Calculated properties

Crystal  Space group  Functional  Result
Y2GeP  Cmcm, No. 63  r²SCAN  ΔE_hull 8 meV/atom; cohesive energy 5.29 eV/atom; density of states at the Fermi level 0.32 per eV per atom; band-structure Sommerfeld coefficient γ_band 3.00 mJ/(mol K²); mass per unit volume 5.08 g/cm3
Ca3Ni4In2  C2/m, No. 12  r²SCAN  ΔE_hull 72 meV/atom; cohesive energy 3.54 eV/atom; density of states at the Fermi level 0.68 per eV per atom; band-structure Sommerfeld coefficient γ_band 14.40 mJ/(mol K²); mass per unit volume 5.30 g/cm3
La2CuTe  Cmcm, No. 63  r2SCAN+rVV10  ΔE_hull 87 meV/atom; cohesive energy 4.68 eV/atom; density of states at the Fermi level 0.63 per eV per atom; band-structure Sommerfeld coefficient γ_band 5.96 mJ/(mol K²); mass per unit volume 6.67 g/cm3; ΔEf with SOC -0.905 eV/atom
RbAg2OsBr8  P-1  r2SCAN+rVV10  ΔE_hull 42 meV/atom; cohesive energy 2.87 eV/atom; density of states at the Fermi level 0.33 per eV per atom; band-structure Sommerfeld coefficient γ_band 9.4 mJ/(mol K²); mass per unit volume 5.39 g/cm3; ΔEf with SOC -0.574 eV/atom
SrPdPt2Si2  P-3m1, No. 164  r²SCAN  ΔE_hull 33 meV/atom; cohesive energy 5.34 eV/atom; density of states at the Fermi level 0.39 per eV per atom; band-structure Sommerfeld coefficient γ_band 5.52 mJ/(mol K²); mass per unit volume 9.56 g/cm3; ΔEf with SOC -0.887 eV/atom
Ta6VMn5  Cmmm, No. 65  r²SCAN  ΔE_hull 42 meV/atom; cohesive energy 5.81 eV/atom; density of states at the Fermi level 0.39 per eV per atom; band-structure Sommerfeld coefficient γ_band 11.0 mJ/(mol K²); mass per unit volume 13.57 g/cm3; ΔEf with SOC -0.106 eV/atom
Sr4AlSb4  P42/nmc, No. 137  r2SCAN+rVV10  ΔE_hull 47 meV/atom; cohesive energy 3.57 eV/atom; density of states at the Fermi level 0.53 per eV per atom; band-structure Sommerfeld coefficient γ_band 11.16 mJ/(mol K²); mass per unit volume 4.59 g/cm3; ΔEf with SOC -1.055 eV/atom
Sc3Se2S  Immm, No. 71  r²SCAN  ΔE_hull 47 meV/atom; cohesive energy 5.26 eV/atom; density of states at the Fermi level 0.50 per eV per atom; band-structure Sommerfeld coefficient γ_band 7.02 mJ/(mol K²); mass per unit volume 4.60 g/cm3
RhIrZn2  Fm-3m  r²SCAN  ΔE_hull 37 meV/atom; cohesive energy 4.18 eV/atom; density of states at the Fermi level 0.58 per eV per atom; band-structure Sommerfeld coefficient γ_band 5.44 mJ/(mol K²); mass per unit volume 13.18 g/cm3; ΔEf with SOC -0.301 eV/atom
CaMg2In  F-43m  r²SCAN  ΔE_hull 52 meV/atom; cohesive energy 2.24 eV/atom; density of states at the Fermi level 0.30 per eV per atom; band-structure Sommerfeld coefficient γ_band 2.84 mJ/(mol K²); mass per unit volume 3.40 g/cm3
YSc2Ni3  P4/mmm, No. 123  r²SCAN  ΔE_hull 32 meV/atom; cohesive energy 4.76 eV/atom; density of states at the Fermi level 0.69 per eV per atom; band-structure Sommerfeld coefficient γ_band 9.72 mJ/(mol K²); mass per unit volume 5.88 g/cm3
Zr3NiAs2  Pnma, No. 62  r²SCAN  ΔE_hull 19 meV/atom; cohesive energy 5.62 eV/atom; density of states at the Fermi level 0.53 per eV per atom; band-structure Sommerfeld coefficient γ_band 7.50 mJ/(mol K²); mass per unit volume 7.43 g/cm3
Ti8Sn2Te  C2/m  r²SCAN  ΔE_hull 67 meV/atom; cohesive energy 4.55 eV/atom; density of states at the Fermi level 0.53 per eV per atom; band-structure Sommerfeld coefficient γ_band 13.8 mJ/(mol K²); mass per unit volume 6.17 g/cm3; ΔEf with SOC -0.342 eV/atom
Pt5Sb  Cmmm, No. 65  r²SCAN  ΔE_hull 74 meV/atom; cohesive energy 5.26 eV/atom; density of states at the Fermi level 0.79 per eV per atom; band-structure Sommerfeld coefficient γ_band 11.16 mJ/(mol K²); mass per unit volume 18.83 g/cm3; ΔEf with SOC -0.071 eV/atom
Sr2In3  Cmce  r²SCAN  ΔE_hull 83 meV/atom; cohesive energy 2.67 eV/atom; density of states at the Fermi level 0.50 per eV per atom; band-structure Sommerfeld coefficient γ_band 5.90 mJ/(mol K²); mass per unit volume 5.30 g/cm3
Rh2ZrGa  I4/mmm  r²SCAN  ΔE_hull 0.0 meV/atom; cohesive energy 5.80 eV/atom; density of states at the Fermi level 0.26 per eV per atom; band-structure Sommerfeld coefficient γ_band 2.40 mJ/(mol K²); mass per unit volume 9.82 g/cm3